DFT results

r2SCAN meta-GGA gives La<sub>3</sub>Mg<sub>2</sub>Zn<sub>9</sub> (space group Immm, no. 71) an interband ε2 (3 eV) of 9.5 and an interband ε2 (5 eV) of 6.9.